crystal, space group, method, result
Sn2Zr3S5Se5, P3m1, HSE06+D3(BJ), cell volume 341.6 Å³; number of atoms in the cell 15
NiPtFe6, P4/mmm, PBEsol, conventional cell volume 94.50 Å³; number of formula units Z 1
tribarium tungstate, Fm-3m, r²SCAN, unit-cell volume 693.6 Å³; number of atoms in the cell 40; volume per atom 17.34 Å³
UTlK2Br6, C2/m, r²SCAN+U, unit cell volume 803.4 Å³; number of formula units Z 2; volume per atom 40.17 Å³
ZnSnTeO6, P42nm, r²SCAN, unit cell volume (18 atoms) 205.6 Å³
Cu4Fe3, R3, r²SCAN, unit cell volume (hexagonal axes) 248.0 Å³; number of formula units Z 3
Sr3AsP2, P-62m, r²SCAN+rVV10, cell volume V (Z = 2) 348.0 Å³; volume per atom 29.00 Å³
cobalt metaborate, C2/c, r²SCAN+U, unit-cell volume (Z = 4) 220.6 Å³